{"compound": "Ca2 Cl1 P1", "space_group": "R-3m", "method": "PET-OMat-S (machine-learned potential)", "G_VRH [GPa]": 19.90, "E_VRH [GPa]": 49.95, "elastic stiffness coefficient c11 [GPa]": 73.75, "elastic stiffness coefficient c12 [GPa]": 22.57, "elastic stiffness coefficient c13 [GPa]": 16.82, "elastic stiffness coefficient c33 [GPa]": 51.99}
{"compound": "TiSiC2", "space_group": "R3m", "method": "HSE06+D3(BJ)", "calculated bandgap energy [eV]": 2.06}
{"compound": "Cl1 Cs2 F5 Pb2", "space_group": "P4mm", "method": "r²SCAN", "calculated minimum direct energy gap [eV]": 3.75}
{"compound": "Be7 Li1 Os2 Si2", "space_group": "P3m1", "method": "r²SCAN", "average volume per atom [A^3/atom]": 9.7}
{"compound": "Mg1 O2 Zn1", "space_group": "P4/mmm", "system": "biaxial ε_∥ = +1.6%, (110) plane", "method": "GGA-PBEsol", "energy relative to the unstrained structure [meV per atom]": 4.014, "mean in-plane stress σ_∥ (positive = tensile) [GPa]": 4.226}
{"compound": "Nb4Ir4Ga5", "space_group": "P-43m", "method": "r²SCAN", "volumetric mass density [g/cm³]": 11.08, "energy relative to competing phases [meV per atom]": 16, "cohesive energy per atom [eV atom⁻¹]": 5.80, "DOS(E_F) [per eV per atom]": 0.51}
{"compound": "Bi4 Cu1 Pt4", "space_group": "P-6m2", "method": "r²SCAN+rVV10", "volumetric mass density [g/cm³]": 14.61, "energy relative to competing phases [meV per atom]": 148, "cohesive energy per atom [eV atom⁻¹]": 4.42, "DOS(E_F) [per eV per atom]": 0.48}
{"compound": "Na2 S3 Sn1", "space_group": "Cmc2_1", "method": "r²SCAN+rVV10", "E_form [eV atom⁻¹]": -0.98}
{"compound": "Ba1 Hg1 Si1 Te4", "space_group": "I-4", "method": "HSE06+D3", "calculated minimum direct energy gap [eV]": 0.64, "volumetric mass density [g/cm³]": 6.26}
{"compound": "Al1 Ta1", "space_group": "P4/mmm", "method": "r²SCAN", "average volume per atom [A^3/atom]": 16.6}
{"compound": "CaAuAs", "space_group": "F-43m", "method": "LDA", "E_form [eV atom⁻¹]": -0.78}
{"compound": "InOI (indium oxyiodide)", "space_group": "Pmmn", "method": "r²SCAN+rVV10, averaged at 300 K", "mean hole effective mass m_h* [m_e]": 0.96}